Simulation summary

Compound	Space group	Case	Method	Remark	Result	measured
NaLiZnS2	P3m1	-	BLYP+D3	-	hole effective mass mh* harmonically averaged over directions 0.760 m_0	-
ordered In0.25Al0.5Ga0.25As0.25P0.25Sb0.5	P1, no. 1	2/2 SL	DFT (r2SCAN)	-	hole effective mass mh* harmonically averaged over directions 0.182 m_0	-
PS3F	Pc	+3.6% biaxial strain in the (100) plane	rev-vdW-DF2	-	hole effective mass mh* harmonically averaged over directions 1.178 m_0; strain energy per atom 3.475 meV/atom; average in-plane stress (tensile positive) 0.623 GPa	-
calcium selenogallate	I422, no. 97	-	HLE17	-	hole effective mass mh* harmonically averaged over directions 0.785 m_0	-
Mg4HgZnO6	P-3m1	-	DFT (LDA)	-	hole effective mass mh* harmonically averaged over directions 1.237 m_0	-
ordered AgBr0.75I0.25	I-42m, no. 121	-	TASK	-	hole effective mass mh* harmonically averaged over directions 0.721 m_0	-
MgZnSi2O6	C2/c	-	r²SCAN-L	doubtful	hole effective mass mh* harmonically averaged over directions 6.222 m_0	-
CaMgTe2	R-3m	-	DFT (r2SCAN)	-	hole effective mass mh* harmonically averaged over directions 0.368 m_0; modulus of rigidity (Hill average) 27.16 GPa; isotropic Young's modulus in the Voigt–Reuss–Hill (VRH) scheme 67.81 GPa; elastic stiffness c11 79.10 GPa; elastic stiffness c12 27.17 GPa	-
FrCdCl3 (francium cadmium chloride)	Pm-3m, no. 221	-	PBEsol+SOC	doubtful	hole effective mass mh* harmonically averaged over directions 0.619 m_0	-
RbScS2	P63/mmc	-	WC	-	hole effective mass mh* harmonically averaged over directions 0.569 m_0	-
chalcopyrite zinc silicon phosphide	-	+1.6% (001) biaxial strain	mBJ	-	hole effective mass mh* harmonically averaged over directions 0.364 m_0	unstrained ZnSiP2 (I-42d): hole mass = 0.4 m_e (300 K, Hall effect)
HfSn5Se12	C2	-	hybrid DFT (HSE06)	doubtful: it relaxed to a cell whose proportions differ from the given one's by over 8%	hole effective mass mh* harmonically averaged over directions 1.859 m_0	-
HgTlN3O6	R3, no. 146	-	SG4	doubtful	hole effective mass mh* harmonically averaged over directions 1.318 m_0	-
Na3ScCl6 (sodium scandium chloride)	R3, no. 146	same cell size and shape as Na3LuCl6	DFT-PBEsol	doubtful	hole effective mass mh* harmonically averaged over directions 5.180 m_0	-
silver gallium telluride	I-42d, no. 122	-	DFT-PBEsol	doubtful: the gap is so narrow that the bands may be inverted	hole effective mass mh* harmonically averaged over directions 0.075 m_0	-
C18H18Br2N2O2	P-1, no. 2	pressurized to 1 GPa	mTASK	-	hole effective mass mh* harmonically averaged over directions 3.310 m_0	-